{"formula": "Cr4AuGaC2", "sg": "P-6m2", "xc": "r²SCAN", "permittivity at 633 nm (ε1)": -3.2, "permittivity at 633 nm (ε2)": 20}